r2SCAN+U shifted to the HSE06 gap gives CaFe4(PO4)4 (P-1) a refractive index at 589 nm (at 29° from c) of 1.73, a refractive index at 589 nm (at 38° from a) of 1.79 and a refractive index at 589 nm (at 52° from a) of 1.80.
r2SCAN+U shifted to the HSE06 gap gives TlAg2UCl8 (P-1) a refractive index at 589 nm (at 6° from b) of 1.94, a refractive index at 589 nm (nearly perpendicular to the bc plane) of 2.07 and a refractive index at 589 nm (nearly perpendicular to the ab plane) of 2.12.
r2SCAN+rVV10 shifted to the HSE06 gap predicts that K8Sb2Te (Immm) has a refractive index at 589 nm (along a) of 2.79, a refractive index at 589 nm (along b) of 2.81 and a refractive index at 589 nm (along c) of 3.00.
r2SCAN+rVV10 shifted to the HSE06 gap gives Cs3Rb2AuBi2 (R-3m) a refractive index at 589 nm (across c) of 3.16 and a refractive index at 589 nm (along c) of 5.17.
r2SCAN+rVV10 shifted to the HSE06 gap predicts that CsBiSeS (R3m) has a refractive index at 589 nm (across c) of 3.35 and a refractive index at 589 nm (along c) of 2.95.